L12 LaSn3 [Pm-3m] | Eliashberg theory (on r2SCAN's linear response, with PBEsol's spin-orbit correction) | clean-limit coherence length (r2SCAN, with any SOC correction): 85 nm | λ_ep⟨(ħω)²⟩: 89.9 meV² | logarithmic average phonon frequency ω_log in r2SCAN, including any spin-orbit correction: 7.7 meV